Simulation summary

* antifluorite Rb2O [Fm-3m, No. 225]: r2SCAN+rVV10 shifted to the HSE06 gap refractive index at long wavelengths 1.79, electronic permittivity 3.20, refractive index at 589 nm 1.86, Abbe number 14, onset of direct absorption at 1 per μm 3.50 eV, theoretical onset above band gap 0.72 eV